{"compound": "Ni2ScGeO6", "space_group": "P1", "method": "r²SCAN+U", "shear modulus of elasticity [GPa]": 93.6, "E-modulus [GPa]": 244, "transverse contraction ratio": 0.30, "ρ_calc [g cm⁻³]": 5.51, "bulk modulus (K) [GPa]": 204, "A^U": 0.20}
{"compound": "Ba-Mn-Al compound BaMn2Al2", "space_group": "I4/mmm, no. 139", "method": "DFT-PBEsol", "formation energy [eV atom⁻¹]": 0.26}